Simulation summary

With HSE, we obtain for CsISO<sub>2</sub> (Cm, #8) a unit-cell volume (10 atoms) of 292.9 Å³. With revPBE, we obtain for Na2YAuCl6 (Fm-3m) a unit-cell volume of 1221 Å³, a number of atoms in the cell of 40 and a volume per atom of 30.54 Å³.